Calculated properties

GGA-PBEsol gives Y2O3 (space group Pbcn) a cell volume V (20 atoms) of 276.7 Å³.
AM05 predicts that NbCu2Al (space group P4/mmm) has a unit cell volume of 54.75 Å³ and a number of formula units Z of 1.
r²SCAN predicts that Ag3ZnO2 (space group P31m) has a volume of the conventional unit cell (72 atoms) of 1038 Å³.
r²SCAN gives Cs2YLuS4 (space group P-3m1) a volume of the conventional unit cell (8 atoms) of 227.4 Å³.
PET-OMat-S (machine-learned potential) gives Cd3Al3Bi3SeS2 (space group Cm) a volume of the unit cell of 731.2 Å³ and a number of formula units Z of 2.
r²SCAN predicts that BaMg2Si2O7 (space group C2/c) has a unit cell volume (96 atoms) of 1264 Å³ and a volume per atom of 13.17 Å³.
r²SCAN gives BaPd2Bi2 (space group P21/m) a unit cell volume (Z = 2) of 265.2 Å³.
SevenNet-l3i5 (machine-learned potential) gives AgAsO3 (space group R3m) a volume of the conventional unit cell (hexagonal axes) of 237.9 Å³, a number of formula units Z of 3 and a volume per atom of 15.86 Å³.
PET-OMAD-S (machine-learned potential) gives tetragonal PbTiO3 (space group P4mm) a conventional cell volume (5 atoms) of 63.20 Å³.
HSE gives ordered Al0.75Ga0.25As0.75Sb0.25 (space group Cm) a conventional cell volume of 779.4 Å³ and a number of atoms in the cell of 32.
r2SCAN+rVV10 gives Al5NP4 (space group Imm2) a volume of the unit cell of 359.7 Å³ and a number of formula units Z of 2.
r²SCAN gives MnFeO3 (space group P1) a volume of the conventional unit cell (Z = 4) of 199.4 Å³ and a volume per atom of 9.970 Å³.
GGA-PBEsol predicts that ordered Al0.5In0.5AgO2 (space group P-3m1) has a unit cell volume (8 atoms) of 101.8 Å³.
PBE+U predicts that Gd5Re2B2C5 (space group Cmmm) has a unit cell volume of 428.1 Å³ and a number of atoms in the cell of 28.
r2SCAN+rVV10 gives K2CaCl4 (space group Pbam) a unit cell volume (14 atoms) of 404.2 Å³.
GGA-PBEsol predicts that Y2AlP3 (space group P-6m2) has a unit cell volume (6 atoms) of 122.6 Å³ and a volume per atom of 20.43 Å³.